Calculated properties

Calculations on monoclinic Y3Pd2Ga4 in C2/m, No. 12 with r2SCAN meta-GGA yield a ρλ product along the least favorable axis of 52.9 ×10⁻¹⁶ Ω m². With r2SCAN+rVV10, we obtain for Fd-3m MgAl2O4(110) on P4mm BaTiO3(110) an ideal work of separation of 2.73 J/m², a shortest interatomic distance across the interface of 1.83 Å and an interface dipole potential step ΔV of 0.524 eV. With r2SCAN+SOC, we obtain for cubic MgTiIrGa in F-43m, No. 216 (remark: The undoped crystal's own electrons and holes change the coefficient by 10 μV/K or more up to 10¹⁸ per cm³ at 900 K, and the second set's often at heavier doping and lower temperature too. Those values hang on the gap, and on giving electrons and holes the same relaxation time. HSE06 gives these bands a gap of 1.49 eV) a thermopower S (undoped, T = 600 K) of 382 uV/K and a thermopower S (undoped, T = 900 K) of 292 uV/K. With r2SCAN+rVV10, we obtain for trigonal RbBiHgCl6 in P-31c, No. 163 a number of 4p electrons per rubidium atom in filled states of 6.0, a rubidium 4p band centre (filled states only, valence band top at zero) of -8.57 eV, a number of 6s electrons per bismuth atom in filled states of 2.0, a bismuth 6s band centre (filled states only, valence band top at zero) of -8.61 eV, a number of 6p electrons per bismuth atom in filled states of 1.8 and a number of 5d electrons per mercury atom in filled states of 10. With r2SCAN+rVV10, we obtain for monoclinic CrPSeS3 in C2/m, No. 12 a shear modulus of 20.7 GPa, an elastic modulus of 51.2 GPa, a negative ratio of transverse to axial strain of 0.23, a density ρ of 3.42 g/cm^3, a bulk modulus B of 26.2 GPa and an elastic anisotropy (universal index) of 3.7. With r2SCAN meta-GGA, we obtain for orthorhombic NiPd14Cu in Amm2, No. 38 a V/N of 14.6 A^3/atom. With r2SCAN with HSE06 band edges, we obtain for F on O's site in Ge3SiO8 in P3221 (site 6c at 0.19 0.55 0.92) a ZPL for capture of a valence-band hole (initial charge state -1) of 3.58 eV, a relaxation energy E_rel (hole capture, initial charge -1) of 1.93 eV, a mean phonon energy of the q → q + 1 hole-capture transition with q = -1 of 37 meV, a classical barrier ΔEb for non-radiative hole capture in the -1 charge state of 0.36 eV, a PL peak position for radiative hole capture by the -1 charge state of 1.66 eV and a photoluminescence linewidth at room temperature for recombination of a valence-band hole with the defect in charge state -1 of 0.80 eV. With optB88-vdW, we obtain for Re substituting for Ga in InGaZnO4 in R3m (1 in 4) a cell spin magnetic moment of 3.906 μB. With r2SCAN shifted to the HSE06 gap, we obtain for Cs2RbCaF5 in Immm a threshold energy for direct absorption of 1 per micrometer of 7.60 eV, a calculated onset energy in excess of the band gap Eg of 0.15 eV, a threshold energy for direct absorption of 10 per micrometer of 8.67 eV, a direct contribution to the absorption coefficient at 589 nm of 0.00 per μm and an ideal solar conversion efficiency of a 0.5 micron thick PV cell without phonon-assisted absorption of 0.0 %. With r2SCAN+rVV10, we obtain for the (111) face of orthorhombic Rb2WS4 (rubidium tetrathiotungstate) in Pnma, No. 62 a γ_surf of 0.27 J/m². With r2SCAN+rVV10, we obtain for monoclinic C6H14CuN2O5 in C2/c, No. 15 a modulus of the copper nuclear quadrupole coupling e²Qq/h of 53.6 MHz and a highest-frequency Cu NQR line of 27.7 MHz. Calculations on tetragonal ordered Hf0.5Zr0.5Fe in P4/mmm, No. 123 with r2SCAN meta-GGA yield an average interband ε₂ between 800 and 2500 nm of 36. Calculations on Y2NiGe6 in Cmce with r2SCAN meta-GGA yield a bulk modulus B of 97 GPa. Calculations on tetragonal Sc2ZrAlN in P4/mmm, No. 123 with r2SCAN meta-GGA yield a L* value of 80, an a* of -5, a color parameter b* of 2 and a CIELAB chroma of 5. With r2SCAN+U+rVV10, we obtain for tetragonal Cs2AgCuBr4Cl2 in I4/mmm, No. 139 a wavelength of the reflectance dip of 400 nm and a dip reflectivity R_dip of 3 %. With r2SCAN meta-GGA, we obtain for Mn3Pd on amorphous ZrO2 (remark: a learned potential made the glass; this method failed a lab check: effective work function on HfO₂) a Φm,eff of 4.35 eV.